Simulation summary

Cs2CoVF6 (Pmma, #51) by DFT-r2SCAN → magnetic moment 0.00 μB/formula unit
Y15ScZr16O56 (R-3m, #166) by DFT-r2SCAN → magnetic moment 0.00 μB/formula unit
Ni4RhPt4 (I4/mmm, #139) by DFT-r2SCAN → net magnetic moment 6.35 μB/formula unit
iron palladium (FePd) (R-3m, #166) by r2SCAN+rVV10 → total magnetic moment per formula unit 3.29 μB
Tl3CrS3 (P21/m) by r2SCAN+rVV10 → total magnetic moment 0.00 μB per formula unit
Tl3PaPu2Te6 (C2/m, #12) by r2SCAN+rVV10 → net magnetic moment 0.00 μB per formula unit
Co5Cu4Ge2Sb (P3m1, #156) by OFR2 (remark: another spin order may be lower) → net moment per formula unit 5.00 μB
hexagonal Laves phase NbFe2 by revPBE+D3 → magnetic moment per formula unit 0.40 μB
Ge2VSbS5 (P3m1, #156) by r2SCAN+rVV10 (remark: another spin order may be lower) → total spin moment 2.01 μB/formula unit
BiTaOF6 (Cmme, #67) by DFT-r2SCAN → net magnetic moment 0.00 μB/formula unit
FePd3 (Pmmm, #47) by DFT-PBE (remark: another spin order may be lower) → net magnetic moment 4.03 μB/formula unit
Mg2RhTiTaO8 (C2, #5) by DFT-HSE06 → magnetic moment 0.00 μB/formula unit
TaGa2 (P63/mmc, #194) by DFT-r2SCAN → net moment per formula unit 0.00 μB
AlSI (Pca21) by DFT-r2SCAN → total spin moment per formula unit 0.00 μB
aluminum antimonate (AlSbO4) (Cmmm, #65) by r2SCAN+rVV10 → magnetic moment per formula unit 0.00 μB
Ba4AgZn (P4/mmm) by r2SCAN+rVV10 → magnetic moment 0.67 μB/formula unit
VSn2Se6 (C2/m) by HSE06+D3(BJ) (remark: doubtful: the k-mesh, or the interpolation on it, may be too coarse; another spin order may be lower) → total spin moment 1.17 μB/formula unit
KLaNb4O12 (Pmc21, #26) by DFT-r2SCAN → net magnetic moment per formula unit 0.00 μB
CrVO2ClF (I4/m) by r2SCAN+U → magnetic moment 0.00 μB/formula unit
BaPtCd (P4/nmm, #129) by DFT-r2SCAN → total magnetic moment 0.00 μB/formula unit
Li2SnGeS4 (Ama2, #40) by r2SCAN+rVV10 → net magnetic moment per formula unit 0.00 μB
Cs8Cu6ReF18 (Fm-3m, #225) by r2SCAN+U (remark: the magnetic order is undecided) → total magnetic moment 3.00 μB/formula unit
BaTeF6 (Pm) by DFT-r2SCAN → net moment 0.00 μB per formula unit
RbNaLiAlAs2 (Pbcm, #57) by HSE06+D3 → magnetic moment per formula unit 0.00 μB